DFT results

KNaWF₆ (P3̄1c) by r2SCAN+U -> W atomic magnetic moment μ(W) 0.96 μB, F atomic magnetic moment μ(F) 0.03 μB